Calculated properties

crystal & space group & system & theory & remark & result \\
\hline
Au$_2$MnF$_8$ & #2 & - & r2SCAN+U+rVV10 & - & highest nuclear quadrupole resonance frequency of manganese 3.09 MHz \\
imiterite HgAg$_2$S$_2$ & - & - & r²SCAN & - & average Bader volume of Ag 19.4 Å³; average Bader volume of Hg 21.6 Å³; average Bader volume of S 21.6 Å³ \\
Rh2PtTi2Al2 & R3m & 1 + 1 superlattice & GGA-PBEsol & - & shear sound speed (polycrystalline) 3.274 km/s; Debye temperature from elastic constants 437.7 K \\
silver hexathiohypodiphosphate (Ag$_2$PS$_3$) & #14 & - & r²SCAN & - & m$_e$* at 11° from a 1.1 m_0; electron effective mass at 11° from the normal to the ab plane 1.8 m_0; effective electron mass in the b direction 3.2 m_0 \\
Hg$_3$CoTi$_4$ & #123 & - & r²SCAN & - & mass density 10.18 g/cm³; mean nearest-neighbour distance 2.809 angstrom; ⟨d⟩ from the Hg site to its 14 NNs 3.098 angstrom \\
a-Ge$_{0.16}$As$_{0.17}$Se$_{0.67}$ & - & - & r2SCAN+rVV10 & a learned potential made the glass & harmonic specific heat at 500 K 0.316 J/(g K); harmonic specific heat at 600 K 0.318 J/(g K) \\
CaIr & R-3m & (0001) surface & r²SCAN & - & H adsorption energy (r2SCAN) -0.488 eV; *CO adsorption energy ΔE from r2SCAN -1.45 eV; difference in adsorption energy (H minus CO) at the r2SCAN level 0.96 eV \\
PdCuRb$_2$F$_6$ & #139 & - & r2SCAN+U & - & size of the Cu NMR quadrupolar coupling C$_Q$ 122 MHz; highest nuclear quadrupole resonance frequency of copper 61.0 MHz \\
Zn$_4$KAs$_3$ & #166 & - & HSE & - & computed band gap 0.68 eV \\
BiZrO4 & P-1 & - & r²SCAN & - & specific isochoric heat capacity c$_v$ at T = 298 K 0.328 J/(g K) \\
C$_{16}$H$_{13}$ClO$_2$ & #4 & - & HSE & - & computed band gap 2.88 eV \\
InYS$_3$ & #62 & - & GGA-PBEsol & - & lowest zone-centre optic mode frequency (negative when imaginary) -52.66 cm^-1; average high-frequency dielectric constant 8.598; direction-averaged n(0) 2.932 \\
LuSi on GaN(10-10) & - & - & r²SCAN & - & interface energy 0.94 J/m2 \\
CuBiO$_3$ & #14 & - & r²SCAN & - & elastic stiffness constant C$_{11}$ 77.7 GPa; elastic stiffness constant C$_{12}$ 27.2 GPa; elastic stiffness constant C$_{13}$ 33.0 GPa; elastic stiffness constant C$_{22}$ 105 GPa; elastic stiffness constant C$_{23}$ 22.3 GPa; elastic stiffness constant C$_{33}$ 88.4 GPa \\
HgTl$_8$S$_4$ & #166 & - & r2SCAN+rVV10 & - & ΔH$_f$ -0.33 eV/atom \\
RhPtCa$_2$O$_6$ & #12 & - & r²SCAN & - & root-mean-square displacement of calcium atoms along a at 298 K 0.075 angstrom; root mean square displacement (RMSD) of Ca along the crystallographic b axis at 298 K 0.068 angstrom; √⟨u_c²⟩ of Ca at 298 K 0.078 angstrom; root-mean-square displacement of platinum atoms along a at 298 K 0.052 angstrom; root mean square displacement (RMSD) of Pt along the crystallographic b axis at 298 K 0.046 angstrom; √⟨u_c²⟩ of Pt at 298 K 0.050 angstrom \\
CeLaLi$_2$O$_2$Se$_2$ & #99 & - & r²SCAN & - & Li-site V$_{zz}$ -0.026 ×10²¹ V/m²; electric field gradient asymmetry η at the lithium nucleus 0.46; size of the Li NMR quadrupolar coupling C$_Q$ 0.025 MHz; highest nuclear quadrupole resonance frequency of lithium 0.013 MHz; La-site V$_{zz}$ 9.43 ×10²¹ V/m²; electric field gradient asymmetry η at the lanthanum nucleus 0.04 \\
ZnLa$_2$P & #63 & - & r2SCAN+rVV10 & - & spontaneous magnetization 0.068 T; Fermi-level spin polarization 26 % \\
AgAuMg$_2$ & #119 & - & WC & - & near-Fermi-level density of states (DOS, window half-width ≈ 0.2 eV) 0.208 states/eV per atom; average Fermi velocity 10.77 10⁵ m/s \\
ordered Sr$_{0.875}$Ca$_{0.125}$ & #187 & - & r²SCAN & - & atomic volume 54.6 Å^3/atom \\
hafnium digermanide (HfGe$_2$) & #63 & +0.75% isotropic strain within the (001) plane & PET-MAD-S 1.6 (machine-learned potential) & - & lowest zone-centre optic mode frequency (negative when imaginary) 70.50 cm^-1 \\
CsMgH3 & R-3m & interstitial Cs, in equilibrium with the phases into which the crystal would decompose & r2SCAN with HSE06 band edges & further charges may be stable & formation energy (charge +1, Fermi level at VBM) 0.24 eV \\
AgRhBa$_4$ & #15 & - & r2SCAN+rVV10 & - & ΔH$_f$ -0.18 eV/atom \\
La4Ti3O12 & R-3 & P substituting for O (4-fold site), 1 in 24 & GGA-PBEsol & - & computed energy separation between the highest filled and lowest empty states 0.203 eV \\